Crystal, Space group, Theory, Energy of formation [eV per atom]
orthorhombic RbSr2InBr6, "Pmn2_1, no. 31", r2SCAN+rVV10, -1.97
orthorhombic ZrIrSi, "Pnma, no. 62", DFT (r2SCAN), -1.20